* Mg2GeS3 (space group P-3m1): HSE06+D3 unit-cell volume 211.9 Å³, number of formula units Z 2, volume per atom 17.66 Å³
* Nb2AlC MAX phase: PET-OMAD-S (machine-learned potential) unit-cell volume 114.7 Å³, number of atoms in the cell 8
* Hf3CoBi (space group P21/m): PET-OMat-S (machine-learned potential) unit-cell volume 215.4 Å³, number of formula units Z 2
* trigonal AsGa3N4 (space group P3m1): GFN1-xTB (tight binding) unit-cell volume 106.9 Å³, number of formula units Z 1
* trigonal InAlP2 (space group P3m1): GGA-PBEsol unit-cell volume 91.20 Å³, number of formula units Z 1, volume per atom 22.80 Å³
* tetragonal AgCd3Te4 (space group I-42m): r2SCAN+rVV10 unit-cell volume 536.5 Å³, number of formula units Z 2, volume per atom 33.53 Å³
* RuIn2Sn (space group P42/mnm): r2SCAN meta-GGA unit-cell volume (Z = 4) 358.9 Å³
* hexagonal vanadium disulfide (space group P63/mmc): DFT-LDA (remark: doubtful) unit-cell volume (6 atoms) 92.23 Å³
* Ba2PuTcO6 (space group Fm-3m): r2SCAN meta-GGA unit-cell volume (40 atoms) 601.2 Å³
* tetragonal MgGeO2 (space group P4mm): rev-vdW-DF2 unit-cell volume 184.0 Å³, number of atoms in the cell 12
* orthorhombic LaTiO3 (space group Pnma): r2SCAN+D3(BJ)-ATM unit-cell volume (20 atoms) 243.9 Å³
* stannite Cu2CdSnS4 (space group I-42m): HSE06 hybrid DFT unit-cell volume (Z = 2) 344.4 Å³, volume per atom 21.52 Å³
* tetragonal TiCo2Sn (space group P4/mmm): GGA-PBEsol unit-cell volume (4 atoms) 54.92 Å³
* Au2ZnSnS4 (space group I-42m): PET-MAD-S 1.6 (machine-learned potential) unit-cell volume (16 atoms) 359.1 Å³, volume per atom 22.45 Å³
* tetragonal ruthenium disulfide (space group P42/mnm): HSE12s unit-cell volume (Z = 2) 101.1 Å³, volume per atom 16.84 Å³
* monoclinic YAuTe2 (space group Cm): r2SCAN meta-GGA unit-cell volume 490.7 Å³, number of formula units Z 4, volume per atom 30.67 Å³
* orthorhombic MgHgSeTe (space group Pmm2): PET-MAD-S 1.6 (machine-learned potential) unit-cell volume (4 atoms) 124.7 Å³
* triclinic SrCa3Al4O10 (space group P1): HSE06 hybrid DFT unit-cell volume 209.2 Å³, number of formula units Z 1
* orthorhombic ZrSnHf2Si4O16 (space group Immm): GGA-PBE unit-cell volume 499.2 Å³, number of formula units Z 2, volume per atom 10.40 Å³
* cubic Nb6MoPt (space group Pm-3): LAK unit-cell volume 145.5 Å³, number of formula units Z 1, volume per atom 18.18 Å³
* triclinic Fe9O10 (space group P-1): r2SCAN+U unit-cell volume 198.4 Å³, number of atoms in the cell 19
* Ti2VSi6 (space group C222): r2SCAN meta-GGA unit-cell volume 242.2 Å³, number of atoms in the cell 18
* trigonal InGaP2 (space group P3m1): PBE+D3(BJ) unit-cell volume 186.2 Å³, number of formula units Z 2
* tetragonal hafnium diantimonide (space group P4/nmm): PET-OMAD-S (machine-learned potential) unit-cell volume 141.3 Å³, number of formula units Z 2
* trigonal PtSeTe (space group P3m1): GGA-PBEsol unit-cell volume (Z = 1) 65.44 Å³
* orthorhombic selenium (space group Cmme): r2SCAN+D3(BJ) unit-cell volume 237.4 Å³, number of atoms in the cell 8
* monoclinic Hg6SeTe5 (space group P2/m): GGA-PBEsol unit-cell volume (Z = 1) 321.7 Å³, volume per atom 26.81 Å³
* LiV2O4 (space group Fd-3m): SCAN unit-cell volume (Z = 8) 551.6 Å³, volume per atom 9.850 Å³
* rhombohedral Sb4S3 (space group R-3m): rev-vdW-DF2 unit-cell volume (hexagonal axes, Z = 3) 551.0 Å³
* trigonal calcium magnesium nitride (space group P-3m1): HSE06 hybrid DFT unit-cell volume 65.20 Å³, number of formula units Z 1
* tetragonal NdTeSe2O (space group P4/nmm): SevenNet-l3i5 (machine-learned potential) unit-cell volume (Z = 2) 236.5 Å³
* NdPtSe3 (space group Cmcm): r2SCAN meta-GGA unit-cell volume 441.6 Å³, number of atoms in the cell 20, volume per atom 22.08 Å³